K2CdCl2Br2 (space group I4/mmm), on the lattice of Rb2CdCl2Br2 by PET-OMat-S+D3(BJ) (machine-learned potential) => lowest optical phonon at the zone centre (negative if imaginary) 34.58 cm⁻¹
Ni-Au-Cu-Sn compound NiAu2CuSn2 (space group Immm) by r2SCAN => lowest optical phonon at the zone centre (negative if imaginary) 51.00 cm⁻¹
cesium potassium arsenide CsK2As (space group Fm-3m) by PBEsol => lowest optical phonon at the zone centre (negative if imaginary) 52.82 cm⁻¹
Ta-Al-Co compound TaAlCo4 (space group F-43m) by PBEsol => lowest optical phonon at the zone centre (negative if imaginary) 26.94 cm⁻¹
Ni-Al compound Ni5Al (space group Cmmm), -4.5% axial strain along [001] at fixed cross-section by EAM (force field) => lowest optical phonon at the zone centre (negative if imaginary) 193.8 cm⁻¹
V2GaC MAX phase, +3.6% axial strain along [11-20] at fixed cross-section by PBEsol => lowest optical phonon at the zone centre (negative if imaginary) 93.90 cm⁻¹
Sc4AsS4 (space group I4/m) by SevenNet-0 (machine-learned potential) => lowest optical phonon at the zone centre (negative if imaginary) 84.84 cm⁻¹
barium iridium rhodium oxide BaIrRhO6 (space group P312) by SevenNet-0 (machine-learned potential) => lowest optical phonon at the zone centre (negative if imaginary) 81.61 cm⁻¹
ordered Ge0.3Si0.7 (space group Imm2), cell parameters taken from Sn3Si7 by r2SCAN => lowest optical phonon at the zone centre (negative if imaginary) 83.19 cm⁻¹
Ag2HgGeS4 (space group I-42m), -2% biaxial strain parallel to (001) by PBEsol => lowest optical phonon at the zone centre (negative if imaginary) 24.82 cm⁻¹
1T-PdSe2, +2.25% [0001]/[1-100] shear strain by r2SCAN => lowest optical phonon at the zone centre (negative if imaginary) 130.1 cm⁻¹
Hf2TiS4Se2 (space group P3m1) by rVV10 (remark: doubtful: the k-mesh, or the interpolation on it, may be too coarse) => lowest optical phonon at the zone centre (negative if imaginary) -90.65 cm⁻¹
CuGa3As2Se2 (space group P-4m2), at 3 GPa by LDA => lowest optical phonon at the zone centre (negative if imaginary) 48.91 cm⁻¹
W2IrRu (space group I4/mmm) by MACE-MPA-0 (machine-learned potential) => lowest optical phonon at the zone centre (negative if imaginary) 91.47 cm⁻¹
alpha-V2O5 (space group Pmmn), +1.5% [010]/[100] shear strain by r2SCAN+D3(BJ)-ATM => lowest optical phonon at the zone centre (negative if imaginary) 65.31 cm⁻¹, mean electronic relative permittivity 5.135, long-wavelength refractive index (mean over directions) 2.266; vs expt.: unstrained V2O5 (Pmmn): electronic permittivity = 4, refractive index = 2.42
Cd3ZnS3Te (space group Pm) by LDA => lowest optical phonon at the zone centre (negative if imaginary) 38.84 cm⁻¹
Hf3Nb2C3N2 (space group I4/mmm) by r2SCAN => lowest optical phonon at the zone centre (negative if imaginary) 99.19 cm⁻¹
MoPt3 (space group Pmmn), +1.6% biaxial strain in the (100) plane by PET-OMat-S (machine-learned potential) => lowest optical phonon at the zone centre (negative if imaginary) 64.67 cm⁻¹
Ta-Ni-Sn compound Ta2Ni2Sn (space group Cmmm) by PET-OMat-S (machine-learned potential) => lowest optical phonon at the zone centre (negative if imaginary) 76.65 cm⁻¹
Hf-Au-Cd compound HfAuCd2 (space group F-43m) by PBEsol => lowest optical phonon at the zone centre (negative if imaginary) 93.95 cm⁻¹
BaPtWO6 (space group P312) by PET-OMAD-S (machine-learned potential) => lowest optical phonon at the zone centre (negative if imaginary) 84.20 cm⁻¹
hafnium gallium phosphide Hf6GaP2 (space group P-62m) by SevenNet-0 (machine-learned potential) => lowest optical phonon at the zone centre (negative if imaginary) 62.48 cm⁻¹
ordered Sn0.25Ge0.75 (space group R-3m), uniaxially strained by +2% along [11-20] by SevenNet-l3i5 (machine-learned potential) => lowest optical phonon at the zone centre (negative if imaginary) 33.86 cm⁻¹
Mg4Mo2N (space group I4/mmm) by PET-OMat-S (machine-learned potential) => lowest optical phonon at the zone centre (negative if imaginary) -112.4 cm⁻¹
L12 Mn3Pt by r2SCAN => lowest optical phonon at the zone centre (negative if imaginary) 135.8 cm⁻¹
Ga2Al2N3P (space group P3m1) by HSE12s => lowest optical phonon at the zone centre (negative if imaginary) 79.98 cm⁻¹
lanthanum manganese oxide LaMn2O6 (space group P-31m) by r2SCAN => lowest optical phonon at the zone centre (negative if imaginary) 109.9 cm⁻¹
MgHg2STe2 (space group P3m1) by r2SCAN => lowest optical phonon at the zone centre (negative if imaginary) 17.93 cm⁻¹, mean lattice thermal conductivity at 300 K 0.880 W/(m K), lattice thermal conductivity across the c axis at 300 K 1.104 W/(m K), mean lattice thermal conductivity at 300 K with a single isotope of each element 0.885 W/(m K)
Cu2HgGeSe2Te2 (space group Fmm2), (010) in-plane biaxial strain of +1.6%, no out-of-plane cell relaxation by r2SCAN => lowest optical phonon at the zone centre (negative if imaginary) 26.24 cm⁻¹
Y-Ti-Pt compound YTiPt (space group P4/nmm) by PET-OMat-S (machine-learned potential) => lowest optical phonon at the zone centre (negative if imaginary) 68.66 cm⁻¹
Sr2SiO4 (space group Fddd) by r2SCAN+D3(BJ)-ATM => lowest optical phonon at the zone centre (negative if imaginary) 65.42 cm⁻¹, mean electronic relative permittivity 2.914, long-wavelength refractive index (mean over directions) 1.707; vs expt.: Sr2SiO4 (phase not stated): refractive index = 1.756 (at 589 nm, greatest principal value)
Cu2CdSiSe4 (space group Pmn21), +3% uniaxial strain along [010], other dimensions held by PBEsol => lowest optical phonon at the zone centre (negative if imaginary) 41.35 cm⁻¹